1. perovskite barium zirconium sulfide: vdW-DF3-opt2 unit cell volume 493.0 Å³, number of formula units Z 4
2. hcp rhenium: PBE volume of the unit cell 29.90 Å³, number of atoms in the cell 2
3. (AsF5)15(PF5) in P-6m2, no. 187: rev-vdW-DF2 conventional cell volume (96 atoms) 1447 Å³, volume per atom 15.07 Å³
4. CsZn3PI4 in P3m1, no. 156: r2SCAN+rVV10 volume of the unit cell 919.6 Å³, number of formula units Z 3, volume per atom 34.06 Å³
5. zinc-blende scandium nitride: PBEsol unit-cell volume 113.4 Å³, number of formula units Z 4
6. Nb2MoNi in Fm-3m, no. 225: PET-OMat-S (machine-learned potential) unit cell volume 254.2 Å³, number of atoms in the cell 16
7. SrAg2SnSi in I4mm: LDA conventional cell volume 213.7 Å³, number of atoms in the cell 10
8. LiMoPO5 in Pnma, no. 62: SevenNet-0 (machine-learned potential) unit cell volume 375.6 Å³, number of atoms in the cell 32
9. LiBaMn3N3 in P4/nmm: r2SCAN+rVV10 unit cell volume 203.7 Å³, number of atoms in the cell 16
10. Ni2InSb3 in P3, no. 143: r2SCAN+rVV10 cell volume V (78 atoms) 1779 Å³
11. Ni2Ge3Si in Aem2, no. 39: PET-OMat-S (machine-learned potential) unit cell volume 352.3 Å³, number of atoms in the cell 24
12. MnFePt2 in P4/mmm: r2SCAN+rVV10 conventional cell volume (4 atoms) 56.44 Å³, volume per atom 14.11 Å³
13. Rb2GeSe2O8 in R-3m, no. 166: OFR2 cell volume (hexagonal axes) 593.9 Å³, number of formula units Z 3
14. Nd4PdO7 in P-1, no. 2: r²SCAN unit cell volume (Z = 2) 361.0 Å³
15. RbO4I in F-43m, no. 216: MACE-MPA-0 (machine-learned potential) unit-cell volume 597.0 Å³, number of atoms in the cell 24
16. RhNi3CuAl5 in P4mm: r²SCAN conventional cell volume 122.7 Å³, number of formula units Z 1
17. Cs2ThPbS4 in P2/m, no. 10: MS0 unit cell volume (8 atoms) 258.8 Å³, volume per atom 32.35 Å³
18. NaBaIrH6 in F-43m, no. 216: PBEsol unit cell volume (Z = 4) 458.3 Å³
19. Ta4TiC2N3 in P3m1, no. 156: LDA volume of the conventional unit cell (Z = 1) 105.6 Å³
20. Zn2PtGa in F-43m, no. 216: LDA unit cell volume (16 atoms) 222.8 Å³, volume per atom 13.93 Å³
21. Zr2CN in P63/mmc, no. 194: PBEsol volume of the unit cell (8 atoms) 100.9 Å³
22. AuInBr4 in P3m1, no. 156: PBE+D3(BJ) cell volume 167.3 Å³, number of formula units Z 1
23. Mo2S3 in P21/m: r²SCAN conventional cell volume 167.5 Å³, number of atoms in the cell 10
24. Bi6TeO12 in R-3, no. 148: r2SCAN+rVV10 volume of the conventional unit cell (hexagonal axes) 874.4 Å³, number of atoms in the cell 57